Computed values

SiGe (No. 194); GFN1-xTB (tight binding); unit cell volume (4 atoms): 74.32 Å³; volume per atom: 18.58 Å³
FrLiAl4Sb2Te4 (No. 5); r2SCAN+D4; volume of the unit cell: 3137 Å³; number of formula units Z: 8
LaNiPdAs2 (No. 22); r²SCAN; volume of the conventional unit cell: 369.5 Å³; number of formula units Z: 4; volume per atom: 18.48 Å³
HSF (P212121); rev-vdW-DF2 (remark: doubtful: it relaxed to a cell whose proportions differ from the given one's by over 8%); unit cell volume: 143.3 Å³; number of formula units Z: 4; volume per atom: 11.94 Å³
Y3Cu4SiGe3 (No. 44); SevenNet-0 (machine-learned potential); unit-cell volume: 387.7 Å³; number of atoms in the cell: 22; volume per atom: 17.62 Å³
HfTi3C2 (No. 164); r²SCAN; cell volume V: 169.2 Å³; number of atoms in the cell: 12; volume per atom: 14.10 Å³
RuIrGa2 (P4/mmm); PET-OMAD-S (machine-learned potential); unit cell volume (Z = 1): 53.98 Å³
KLiBaH4 (No. 63); r²SCAN; unit cell volume: 445.5 Å³; number of atoms in the cell: 28